{"compound": "Fe2PtAl3", "space_group": "P4/mmm, no. 123", "system": "+2% uniaxial strain along [100]", "method": "PBEsol", "cell volume per atom [Å³/atom]": 12.3}
{"compound": "In2GeSe", "space_group": "I-42d, no. 122", "system": "N_Ge", "method": "HSE06", "remark": "further charges may be stable", "charge-state transition level (+1/0) referenced to the VBM [eV]": 0.49, "charge-state transition level (+1/0) under the CBM [eV]": 0.00}
{"compound": "tetragonal HfO2(001)/cubic C(100) stack", "method": "r²SCAN+rVV10", "shortest interatomic distance across the interface [angstrom]": 1.43, "interface dipole (ID) [eV]": -1.02}
{"compound": "Ba2PbB6O12", "space_group": "R-3c, no. 167", "method": "r²SCAN shifted to the HSE06 gap with spin–orbit coupling", "threshold energy for direct absorption of 1 per micrometer [eV]": 5.18, "calculated absorption edge offset above Eg [eV]": 0.16, "threshold energy for direct absorption of 10 per micrometer [eV]": 5.18, "α_dir(589 nm) [per μm]": 0.00, "ideal solar cell efficiency for a 0.5 μm thick absorber with direct absorption only [%]": 0.0}
{"compound": "Mg2HgS3", "space_group": "Cc, no. 9", "method": "PET-OMAD-S (machine-learned potential)", "ΔEf [eV/atom]": -1.01}
{"compound": "Zn4OF6", "space_group": "P42/nmc, no. 137", "method": "r²SCAN", "density [g cm⁻³]": 5.45}
{"compound": "Mn3PaSe6", "space_group": "R3", "method": "r²SCAN", "bulk resistivity times mean free path along the axis where the product is largest [×10⁻¹⁶ Ω m²]": 61.3, "spin polarization of the current [%]": 100}
{"compound": "scheelite-type SrZnF4(001)/cubic Ge(100) stack", "method": "r²SCAN+rVV10", "work of separation per unit area [J m-2]": 0.502, "shortest interatomic distance across the interface [angstrom]": 2.05, "interface dipole (ID) [eV]": -1.06}
{"compound": "YCl3", "space_group": "C2/m, no. 12", "method": "r²SCAN+rVV10", "density [g cm⁻³]": 2.71, "energy above the convex hull of competing phases [meV atom⁻¹]": 29, "E_coh [eV/atom]": 4.75, "measured": "density = 2.61 g/cm³ (monoclinic, 298 K, X-ray density), cohesive energy = 4.64 eV per atom (heats of formation)"}
{"compound": "BiCoPdO6", "space_group": "P-31c, no. 163", "method": "r²SCAN+U", "(Vxx − Vyy)/Vzz at the O site": 0.59, "magnitude of CQ(O) [MHz]": 8.43, "highest O NQR frequency [MHz]": 2.39}
{"compound": "Sr2PN3", "space_group": "Cmce, no. 64", "method": "r²SCAN", "remark": "without LO-TO splitting", "top zone-centre optical mode [cm⁻¹]": 1001}
{"compound": "Pd2TiIn", "space_group": "P63/mmc, no. 194", "method": "r²SCAN", "interband ε2 at 3 eV": 16, "interband ε2 at 5 eV": 9.8}
{"compound": "orthorhombic GeAsSe(001)/SiC(100) (F-43m) stack", "method": "r²SCAN+rVV10", "shortest interatomic distance across the interface [angstrom]": 1.83}
{"compound": "La2Fe2I", "space_group": "P63/mmc", "method": "r²SCAN+rVV10", "remark": "metallic, and in good metals electrons carry most of the heat", "bulk-to-shear modulus ratio": 1.80, "longitudinal elastic wave velocity (vl) [km/s]": 3.67, "shear sound velocity [km/s]": 2.07, "mean sound speed [km/s]": 2.31, "Debye temp. [K]": 230, "κ_min [W/m-K]": 0.49}
{"compound": "tetragonal FePd(100)/tetragonal InGaSb2(100) [zincblende (110)] stack", "method": "r²SCAN+rVV10", "remark": "this method failed a lab check: work of separation", "work of separation per unit area [J m-2]": 2.54}
{"compound": "Tl2Hg2PdBr8", "space_group": "C2/m, no. 12", "method": "r²SCAN+rVV10", "closest Pd–Br contact distance [angstrom]": 2.45, "closest Hg–Br contact distance [angstrom]": 2.47, "closest Tl–Br contact distance [angstrom]": 3.34}
{"compound": "Zn3HgSn8", "space_group": "Pm-3m, no. 221", "method": "HSE06", "remark": "doubtful", "density of states within about 0.4 eV of the Fermi energy [states/eV per atom]": 0.271}
{"compound": "Ba2SrPt4Sn3", "space_group": "P-4m2, no. 115", "method": "r²SCAN", "ratio of absorption cross-section to particle volume for a small sphere suspended in water at wavelengths of 400 to 700 nm [μm²/μm³]": 23, "ratio of absorption cross-section to particle volume for a small sphere suspended in water at wavelengths of 700 to 1350 nm [μm²/μm³]": 7.6}
{"compound": "TlBiBr4", "space_group": "C2/c, no. 15", "method": "r²SCAN+rVV10", "Br 4p electron count per atom (filled states)": 5.4, "barycentre of the filled part of the Br 4p band referenced to the valence band edge Ev [eV]": -1.64}
{"compound": "C12H10MnN4O10", "space_group": "C2/c, no. 15", "method": "HSE06", "calculated Eg [eV]": 2.85}
{"compound": "C14H8Cl2N2O", "space_group": "P-1, no. 2", "method": "r²SCAN+rVV10", "energy above hull (E_hull) [meV atom⁻¹]": 368, "E_coh [eV/atom]": 5.27, "density [g cm⁻³]": 1.68}
{"compound": "aragonite (CaCO3)", "system": "S_O, site 4c at 0.1 0.25 0.58, in the growth that favours it most", "method": "r²SCAN with HSE06 band edges", "remark": "further charges may be stable", "formation energy (charge 0, Fermi level at VBM) [eV]": 1.40}
{"compound": "Tl2WCl2F4", "space_group": "C2/m", "method": "r²SCAN+U", "energy above hull (E_hull) [meV atom⁻¹]": 0.0, "density [g cm⁻³]": 6.46}
{"compound": "Ba2MnSi2O7", "space_group": "P-421m", "method": "r²SCAN+U and HSE06", "remark": "signs depend on the cell's orientation", "piezoelectric strain coefficient d14 [pC/N]": 0.7, "piezoelectric strain coefficient d36 [pC/N]": -2.9}
{"compound": "Nb4C2SbP", "space_group": "P-6m2, no. 187", "method": "r²SCAN", "real permittivity ε′ at 633 nm": 1.6, "absorptive part ε2 of the complex permittivity for 633 nm light": 22}
{"compound": "Hf2BBi", "space_group": "R-3m, no. 166", "method": "r²SCAN", "5d-projected local density of states at the Fermi level per eV per hafnium atom": 0.67, "2p-projected local density of states at the Fermi level per eV per boron atom": 0.18, "6s-projected local density of states at the Fermi level per eV per bismuth atom": 0.028, "6p-projected local density of states at the Fermi level per eV per bismuth atom": 0.63}
{"compound": "HfCuSiAs", "space_group": "P4/nmm, no. 129", "method": "AM05", "density of states within about 0.2 eV of the Fermi energy [states/eV per atom]": 0.176}
{"compound": "LaPtAuIn2", "space_group": "P4/nmm, no. 129", "method": "r²SCAN", "Drude plasma frequency [eV]": 4.51, "vF,rms [×10⁵ m/s]": 5.80, "ρλ [×10⁻¹⁶ Ω m²]": 14.7, "plasma frequency along the direction where it is lowest [eV]": 2.82, "largest principal plasma frequency [eV]": 5.15, "ρ × λ (best axis) [×10⁻¹⁶ Ω m²]": 11.3}
{"compound": "Sc4Mg3Zr", "space_group": "P4/mmm, no. 123", "method": "r²SCAN", "unscreened Drude plasma frequency ħω_p [eV]": 3.10, "minimum unscreened ħω_p over polarizations [eV]": 1.84, "lowest plasmon excitation energy [eV]": 12.87, "plasmonic FOM (−Re ε/Im ε) at 633 nm": 0.35, "solar energy absorption of an opaque layer [%]": 39, "visible light transmittance of a 10 nm film [%]": 31}
{"compound": "Sr2BiSe4", "space_group": "Pbam, no. 55", "method": "r²SCAN+rVV10", "magnitude of CQ(Bi) [MHz]": 219, "highest Bi NQR frequency [MHz]": 36.5}
{"compound": "orthorhombic Au2O3(010)/orthorhombic Gd3GaO6(110) interface", "method": "r²SCAN+rVV10 with HSE06 band edges", "remark": "4f levels left out", "ΔEv (Au2O3 relative to Gd3GaO6) [eV]": 0.31, "ΔEc (Au2O3 relative to Gd3GaO6) [eV]": -2.51}
{"compound": "FeNiP6", "space_group": "C2/m, no. 12", "method": "r²SCAN with spin-orbit coupling", "r²SCAN bandgap Eg with SOC [eV]": 0.00}